DFT results

## orthorhombic ScY₃O₆ (Cmc2₁)
DFT (r2SCAN) results
compression modulus: 148 GPa

## orthorhombic Rh₃RuSc₄ (Pmmm)
DFT (r2SCAN) results
compression modulus: 152 GPa

## hexagonal AlIn₂MnO₆ (P6̄m2)
DFT (r2SCAN) results
compression modulus: 200 GPa

## monoclinic PtPd₂Ge₄ (C2/m)
DFT (r2SCAN) results
compression modulus: 125 GPa

## tetragonal Hg₂SiSe₄ (I4̄)
MACE-MPA-0 (machine-learned potential) results
compression modulus: 30 GPa

## tetragonal GaMg₂CuS₄ (I4̄2m)
DFT (r2SCAN) results
compression modulus: 70 GPa

## cubic ReWTi₂ (Fm3̄m)
DFT (PBEsol) results
compression modulus: 223 GPa

## Zn12Sn5Si7N24 (C2)
DFT (r2SCAN) results
compression modulus: 185 GPa